Simulation summary

crystal, space group, functional, result
LaAu12Al6, "R-3m, #166", r²SCAN, "intraband plasma frequency 4.57 eV; Fermi-surface rms average of vF 8.01 ×10⁵ m/s; ρ0λ product 20.2 ×10⁻¹⁶ Ω m²; minimum plasma frequency 4.28 eV; ωp,max 5.10 eV; product of bulk resistivity and mean free path (ρ0λ) along the optimal axis 16.4 ×10⁻¹⁶ Ω m²"
Bi2FeTiO6, "P2_1/c, #14", r2SCAN+U shifted to the HSE06 gap, static index of refraction (electronic only) 2.56; high-frequency relative permittivity 6.56; RI at 589 nm 2.73; long-wavelength birefringence 0.056; birefringence at 589 nm 0.086; direct absorption onset at α = 1 μm⁻¹ 2.63 eV
RbPO3, "Cmcm, #63", r²SCAN, distance between the nearest phosphorus and oxygen atoms 1.49 Å; distance between the nearest rubidium and oxygen atoms 2.96 Å
GaBiSe, "P2_1/m, #11", r2SCAN+D3(BJ), mean distance d_avg of the 4 nearest atoms from the Ga site 2.553 Å